DFT results

crystal & symmetry & functional & result \\
\hline
SrZn4Sn & F-43m & PBEsol & conventional cell volume (Z = 4) 478.7 Å³ \\
LiTi2C & R3m & PBEsol & unit cell volume (hexagonal axes, 12 atoms) 178.9 Å³ \\